Simulation summary

Task: estimate the hybrid DFT (HSE06) result for a substitutional In impurity at the Si site in Ir3Si5 [P21/c] (4e Wyckoff site, (x, y, z) = (0.45, 0.22, 0.31)).
Answer: (-/0) defect level above the top of the valence band 0.01 eV and (-/0) defect level below the bottom of the conduction band 1.49 eV

Task: estimate the r²SCAN+rVV10 result for Hf4MnS8 [F-43m].
Answer: crystallographic density D_x 6.10 g/cm³, ΔE vs. competing phases 16 meV/atom, E_coh per atom 5.89 eV/atom and DOS at E_F 0.46 per eV per atom

Q: What does DFT (r2SCAN) give for Ti5Rh6Pd [Immm]?
A: The volume-specific absorption cross-section σ_abs/V of a small sphere in H₂O (400–700 nm) is 8.0 μm²/μm³ and the volume-specific absorption cross-section σ_abs/V of a small sphere in H₂O (700–1350 nm) is 3.7 μm²/μm³.

Q: What does DFT (r2SCAN) give for InB3O6 [C2]?
A: The rigidity modulus is 21.8 GPa, the E is 60.6 GPa, the ν is 0.39, the crystallographic density D_x is 3.37 g/cm³, the B is 77.0 GPa and the A_U is 11.

Q: What does DFT (r2SCAN) give for CaAgLi2F8 [C2/m]?
A: The formation energy from the elements is -2.48 eV/atom.

Q: What does r²SCAN+D3(BJ) give for Ba4Te3O [Pm-3m] (remark: without LO-TO splitting)?
A: The highest phonon wavenumber at q = 0 (without LO–TO splitting) is 134 cm^-1.

Q: What does HSE06 with spin–orbit coupling give for holes in Y2ZnS4 [Fd-3m]?
A: The maximum S²σ/τ at 300 K is 10 ×10¹⁰ W/(m K² s), the maximum S²σ/τ at 600 K is 31 ×10¹⁰ W/(m K² s) and the maximum S²σ/τ at 900 K is 50 ×10¹⁰ W/(m K² s).

Task: estimate the DFT (r2SCAN) result for Cd4Te3Se [Pmm2].
Answer: fixed-lattice el-ph contribution to dE_g/dT at 300 K -0.31 meV/K, constant-volume zero-point band-gap renormalisation -38 meV and phonon-induced band gap shift at 300 K (fixed lattice, including zero-point motion) -115 meV

Q: What does r²SCAN+rVV10 give for AgGaTeSe [I212121]?
A: The high-frequency edge of the phonon DOS is 248 cm^-1, the frequency of the uppermost LO branch as q → 0 is 248 cm^-1, the centroid of the phonon DOS is 127 cm^-1, the first-moment Debye temperature is 243 K, the width of the largest phonon bandgap is 33 cm^-1 and the zero-point energy (ZPE) is 23.6 meV/atom.

Task: estimate the r²SCAN+rVV10 result for YLa3Ca2Te6 [C2/m].
Answer: La 5d orbital occupancy per atom 2.2, La 4f orbital occupancy per atom 0.2, mean energy of the filled lanthanum 4f states measured from the Fermi level -2.24 eV, Y 4d orbital occupancy per atom 2.2, Te 5s orbital occupancy per atom 1.7 and mean energy of the filled tellurium 5s states measured from the Fermi level -12.36 eV

Q: What does r²SCAN with spin–orbit coupling give for Cd3CaO4 [Pm-3m]?
A: The valence-band spin-splitting energy is 0.00 meV, the linear-in-k valence-band spin-splitting parameter is 0.00 eV Å, the conduction-band spin splitting is 0.00 meV and the conduction band spin splitting parameter α_c is 0.00 eV Å.

Task: estimate the r²SCAN+U result for CeRb2CsF6 [P21/c].
Answer: energy above the convex hull 30 meV/atom and crystallographic density D_x 3.96 g/cm³

Task: estimate the DFT (r2SCAN) result for GaAgY [Imm2].
Answer: bulk modulus 84 GPa

Q: What does DFT (r2SCAN) give for SnPtMg [Pnma]?
A: The resistivity × MFP, worst axis is 27.5 ×10⁻¹⁶ Ω m².

Q: What does DFT (r2SCAN) give for Rh3Mg2Ge [P-3m1]?
A: The mean Bader atomic volume of magnesium is 4.9 Å³, the mean Bader atomic volume of rhodium is 20.2 Å³ and the mean Bader atomic volume of germanium is 13.8 Å³.

Q: What does DFT (LDA) give for Sc3Rh2Zn [P4/mmm]?
A: The formation energy from the elements is -0.81 eV/atom.